First-principles data

compound; space group; functional; result
K2MgTe4Ti; I-42m; vdW-DF2; "unit cell volume 585.0 Å³; number of atoms in the cell 16; volume per atom 36.56 Å³"
NaFeCmWO6; P21; r²SCAN+U; "volume of the unit cell 240.2 Å³; number of atoms in the cell 20"
rock-salt lead(II) selenide; -; PBE; "unit-cell volume 239.6 Å³; number of atoms in the cell 8"
Hf2Te; P4/nmm; rev-vdW-DF2; "unit cell volume 142.4 Å³; number of formula units Z 2"